First-principles data

We ran Meep, on r²SCAN+U on the Er-Zr-Ru compound ErZrRu$_2$ [Fm$\bar{3}$m, No. 225] (gap: HSE06, wavelength: 365, period: 100, width: 30, height: 150) and found that its wire-grid polarizer extinction ratio at 365 nm is 31.8 dB and its wire-grid polarizer transmittance at 365 nm is 64 %.

When Y5AlTe4 [I4/m] is calculated with Meep, on r²SCAN, the wire-grid polarizer extinction ratio at 365 nm is 16.4 dB and the wire-grid polarizer transmittance at 365 nm is 69 %.